We ran r²SCAN on CsCl-type InLa and found that its theoretical bandgap is 0.00 eV.
When ordered Si$_{0.25}$Ge$_{0.75}$O$_2$ (Immm) is calculated with PBEsol, the theoretical bandgap is 2.26 eV.
We ran LDA on the calcium magnesium antimonide CaMg$_2$Sb$_2$ (P$\bar{3}$m1) (-1.5% biaxial strain parallel to (0001), zero out-of-plane strain) and found that its theoretical bandgap is 0.88 eV.
When the sodium niobium boride Na$_2$Nb$_3$B$_{10}$ (P6/mmm) is calculated with PBE, the theoretical bandgap is 0.00 eV.
We ran PBE on LuAu$_4$Al$_4$ intermetallic (P4/mmm) and found that its theoretical bandgap is 0.00 eV.
When the scandium tungsten carbide ScWC$_2$ (P6$_3$/mmc) is calculated with PBEsol, the theoretical bandgap is 0.00 eV.
We ran HSE06 on AlAsO4 (Cmmm) and found that its theoretical bandgap is 3.58 eV.
When rubidium tin trichloride (P2$_1$3) is calculated with HSE06, the theoretical bandgap is 4.45 eV.
When Ba$_6$ClF$_2$N$_3$ (P$\bar{3}$m1) is calculated with G0W0 with spin-orbit coupling, the theoretical bandgap is 2.11 eV.
We ran HSE06 on sodium tantalate (R3c) and found that its theoretical bandgap is 4.36 eV. Experiment gives NaTaO3 (perovskite) a band gap of 4.0 eV (approximate value).
When KBa2Ge2Cl (Cmmm) is calculated with PBEsol, the theoretical bandgap is 0.00 eV.
When Cl$_5$Dy$_2$STl (C2/c) is calculated with PBE (remark: 4f levels left out), the theoretical bandgap is 2.39 eV.
When WAlC2 (P3m1) is calculated with optB88-vdW, the theoretical bandgap is 0.00 eV.
When a freestanding sheet of ordered AlSe$_{0.75}$S$_{0.25}$ is calculated with HSE06@PBE, the theoretical bandgap is 2.70 eV.
When the lanthanum copper sulfide LaCuS$_2$ (P2$_1$/c) (pressure: 16 GPa) is calculated with B3LYP, the theoretical bandgap is 2.30 eV.
When the potassium iridium cadmium hydride KIrCdH$_6$ (F$\bar{4}$3m) is calculated with HSE06, the theoretical bandgap is 4.62 eV.